{"formula": "Sr4Ni3O9", "sg": "P321", "xc": "r2SCAN", "unit cell volume [Å³]": 600.0, "number of atoms in the cell": 48}
{"formula": "ordered ZnSe₀.₅Te₀.₅", "sg": "P3m1, trigonal", "xc": "Stillinger-Weber (force field)", "cell volume V [Å³]": 306.7, "number of atoms in the cell": 12}